DFT results

| compound | symmetry | theory | remark | E_form [eV/atom] |
|---|---|---|---|---|
| Cu₃TaTi₄ | P4/mmm | OFR2 | doubtful: it includes the strain energy of another functional's geometry | -0.02 |
| LiCs₃I₄ | Cmcm | r2SCAN+rVV10 | - | -1.65 |
| Ta₁₃TiC₇ | P3 | DFT-r2SCAN | - | -0.71 |
| PdSr₂Si₂ | C2/m | DFT-r2SCAN | - | -0.64 |